| Compound | Space group | Theory | Unit cell volume (16 atoms) [Å³] |
|---|---|---|---|
| orthorhombic CaLaNi$_2$Si$_4$ | Amm2 | r2SCAN+rVV10 | 275.9 |